Laboratory data

NaF | measured | bulk modulus 46 GPa